| Compound | Symmetry | Method | Result |
|---|---|---|---|
| HgCa$_2$O$_2$Cl$_2$ | C2/m | r2SCAN | volume of the unit cell 278.8 Å³; number of atoms in the cell 14 |
| ScLiI$_4$ | C2/m | r2SCAN+rVV10 | volume of the unit cell (12 atoms) 408.4 Å³ |
| ZrTe$_3$O$_8$ | Ia$\bar{3}$ | r2SCAN+D3 | volume of the unit cell 1431 Å³; number of atoms in the cell 96 |
| Mg4NiPt | I422 | r2SCAN | volume of the unit cell (Z = 2) 213.4 Å³ |